First-principles data

compound, space group, method, result
RuO2, #136, MACE-MPA-0 (machine-learned potential), unit cell volume 65.83 Å³; number of formula units Z 2
GeSeS, #2, r²SCAN+rVV10, unit-cell volume (Z = 8) 681.6 Å³
CaZrP2O8, C2/m, rMS-RPBEl, volume of the conventional unit cell (24 atoms) 335.1 Å³
NiCoSe4, C2/m, r²SCAN+rVV10, unit cell volume (12 atoms) 214.6 Å³